Simulation summary

We ran HSE06 with spin–orbit coupling on electrons in ZnYGe in P6_3/mmc and found that its Seebeck coefficient (1e+18 cm⁻³ doping, 600 K) is -13 μV/K, its Seebeck coefficient (1e+19 cm⁻³ doping, 600 K) is -13 μV/K and its Seebeck coefficient (1e+20 cm⁻³ doping, 600 K) is -13 μV/K.
When holes in ZnCaSrAs2 in Cmc2_1 is calculated with HSE06 with spin–orbit coupling, the Seebeck coefficient (1e+18 cm⁻³ doping, 600 K) is 520 μV/K, the Seebeck coefficient (1e+19 cm⁻³ doping, 600 K) is 327 μV/K, the Seebeck coefficient (1e+20 cm⁻³ doping, 600 K) is 162 μV/K and the Seebeck coefficient (1e+21 cm⁻³ doping, 600 K) is 64 μV/K.
We ran r2SCAN with spin–orbit coupling on electrons in Bi4Te3S3 in R3m (remark: The undoped crystal's own electrons and holes change the coefficient by 10 μV/K or more up to 10¹⁹ per cm³ at 300 K, up to 10²⁰ at 600 K and up to 10²⁰ at 900 K, and the second set's often at heavier doping and lower temperature too. Those values, of which some even have their sign reversed, hang on the gap, and on giving electrons and holes the same relaxation time. r2SCAN usually makes a gap too narrow. HSE06 gives these bands a gap of 0.03 eV) and found that its Seebeck coefficient (1e+20 cm⁻³ doping, 600 K) is -83 μV/K.
We ran HSE06 with spin–orbit coupling on electrons in AlCdCuS3 in Cm and found that its Seebeck coefficient (1e+18 cm⁻³ doping, 600 K) is -393 μV/K, its Seebeck coefficient (1e+19 cm⁻³ doping, 600 K) is -204 μV/K and its Seebeck coefficient (1e+20 cm⁻³ doping, 600 K) is -67 μV/K.
When holes in MgTeO3 in Pnma is calculated with HSE06 with spin–orbit coupling, the Seebeck coefficient (1e+18 cm⁻³ doping, 600 K) is 765 μV/K, the Seebeck coefficient (1e+19 cm⁻³ doping, 600 K) is 567 μV/K, the Seebeck coefficient (1e+20 cm⁻³ doping, 600 K) is 369 μV/K and the Seebeck coefficient (1e+21 cm⁻³ doping, 600 K) is 174 μV/K.
When holes in In2AlAsSe3 in Cm is calculated with r2SCAN with spin–orbit coupling (remark: The undoped crystal's own electrons and holes change the coefficient by 10 μV/K or more up to 10¹⁸ per cm³ at 900 K, and the second set's often at heavier doping and lower temperature too. Those values hang on the gap, and on giving electrons and holes the same relaxation time. r2SCAN usually makes a gap too narrow. HSE06 gives these bands a gap of 1.36 eV), the Seebeck coefficient (1e+18 cm⁻³ doping, 600 K) is 653 μV/K, the Seebeck coefficient (1e+19 cm⁻³ doping, 600 K) is 455 μV/K, the Seebeck coefficient (1e+20 cm⁻³ doping, 600 K) is 257 μV/K and the Seebeck coefficient (1e+21 cm⁻³ doping, 600 K) is 72 μV/K.
When holes in Ti7Ba2O16 in R-3 is calculated with r2SCAN with spin–orbit coupling, the Seebeck coefficient (1e+18 cm⁻³ doping, 600 K) is 810 μV/K, the Seebeck coefficient (1e+19 cm⁻³ doping, 600 K) is 612 μV/K, the Seebeck coefficient (1e+20 cm⁻³ doping, 600 K) is 413 μV/K and the Seebeck coefficient (1e+21 cm⁻³ doping, 600 K) is 214 μV/K.
We ran r2SCAN with spin–orbit coupling on holes in InAlSnF6 in Cm and found that its Seebeck coefficient (1e+18 cm⁻³ doping, 600 K) is 811 μV/K, its Seebeck coefficient (1e+19 cm⁻³ doping, 600 K) is 612 μV/K, its Seebeck coefficient (1e+20 cm⁻³ doping, 600 K) is 414 μV/K and its Seebeck coefficient (1e+21 cm⁻³ doping, 600 K) is 213 μV/K.
We ran HSE06 with spin–orbit coupling on holes in InBa2O3F in P4/nmm and found that its Seebeck coefficient (1e+18 cm⁻³ doping, 600 K) is 610 μV/K, its Seebeck coefficient (1e+19 cm⁻³ doping, 600 K) is 411 μV/K, its Seebeck coefficient (1e+20 cm⁻³ doping, 600 K) is 213 μV/K and its Seebeck coefficient (1e+21 cm⁻³ doping, 600 K) is 49 μV/K.
When holes in ZrGeTe3Se in Cmc2_1 is calculated with r2SCAN with spin–orbit coupling (remark: The undoped crystal's own electrons and holes change the coefficient by 10 μV/K or more up to 10¹⁸ per cm³ at 600 K and up to 10¹⁹ at 900 K, and the second set's often at heavier doping and lower temperature too. Those values hang on the gap, and on giving electrons and holes the same relaxation time. r2SCAN usually makes a gap too narrow. HSE06 gives these bands a gap of 0.84 eV), the Seebeck coefficient (1e+18 cm⁻³ doping, 600 K) is 446 μV/K, the Seebeck coefficient (1e+19 cm⁻³ doping, 600 K) is 336 μV/K, the Seebeck coefficient (1e+20 cm⁻³ doping, 600 K) is 168 μV/K and the Seebeck coefficient (1e+21 cm⁻³ doping, 600 K) is 65 μV/K.
When holes in chalcopyrite CdSiAs2 is calculated with r2SCAN with spin–orbit coupling, the Seebeck coefficient (1e+18 cm⁻³ doping, 600 K) is 537 μV/K, the Seebeck coefficient (1e+19 cm⁻³ doping, 600 K) is 349 μV/K, the Seebeck coefficient (1e+20 cm⁻³ doping, 600 K) is 202 μV/K and the Seebeck coefficient (1e+21 cm⁻³ doping, 600 K) is 98 μV/K.
We ran HSE06 with spin–orbit coupling on electrons in TiLaSbO6 in P312 and found that its Seebeck coefficient (1e+18 cm⁻³ doping, 600 K) is -602 μV/K, its Seebeck coefficient (1e+19 cm⁻³ doping, 600 K) is -405 μV/K, its Seebeck coefficient (1e+20 cm⁻³ doping, 600 K) is -216 μV/K and its Seebeck coefficient (1e+21 cm⁻³ doping, 600 K) is -73 μV/K.
When electrons in BiCuOSe in P4/nmm is calculated with HSE06 with spin–orbit coupling, the Seebeck coefficient (1e+18 cm⁻³ doping, 600 K) is -446 μV/K, the Seebeck coefficient (1e+19 cm⁻³ doping, 600 K) is -264 μV/K and the Seebeck coefficient (1e+20 cm⁻³ doping, 600 K) is -129 μV/K.
We ran r2SCAN with spin–orbit coupling on electrons in SrPtGeO5 in C2/c (remark: The undoped crystal's own electrons and holes change the coefficient by 10 μV/K or more up to 10¹⁸ per cm³ at 600 K and up to 10¹⁹ at 900 K, and the second set's often at heavier doping and lower temperature too. Those values hang on the gap, and on giving electrons and holes the same relaxation time. r2SCAN usually makes a gap too narrow. HSE06 gives these bands a gap of 1.90 eV) and found that its Seebeck coefficient (1e+18 cm⁻³ doping, 600 K) is -372 μV/K, its Seebeck coefficient (1e+19 cm⁻³ doping, 600 K) is -395 μV/K, its Seebeck coefficient (1e+20 cm⁻³ doping, 600 K) is -211 μV/K and its Seebeck coefficient (1e+21 cm⁻³ doping, 600 K) is -73 μV/K.
We ran r2SCAN with spin–orbit coupling on holes in Zn4B6O13 in I-43m and found that its Seebeck coefficient (1e+18 cm⁻³ doping, 600 K) is 838 μV/K, its Seebeck coefficient (1e+19 cm⁻³ doping, 600 K) is 640 μV/K, its Seebeck coefficient (1e+20 cm⁻³ doping, 600 K) is 442 μV/K and its Seebeck coefficient (1e+21 cm⁻³ doping, 600 K) is 242 μV/K.
When holes in ZnCaGe in P-6m2 is calculated with r2SCAN with spin–orbit coupling (remark: The undoped crystal's own electrons and holes change the coefficient by 10 μV/K or more up to 10²¹ per cm³ at 300 K, up to 10²¹ at 600 K and up to 10²¹ at 900 K, and the second set's often at heavier doping and lower temperature too. Those values, of which some even have their sign reversed, hang on the overlap, and on giving electrons and holes the same relaxation time. r2SCAN can close a real gap. HSE06 gives these bands no gap), the Seebeck coefficient (1e+18 cm⁻³ doping, 600 K) is -7 μV/K, the Seebeck coefficient (1e+19 cm⁻³ doping, 600 K) is -7 μV/K, the Seebeck coefficient (1e+20 cm⁻³ doping, 600 K) is -6 μV/K and the Seebeck coefficient (1e+21 cm⁻³ doping, 600 K) is 10 μV/K.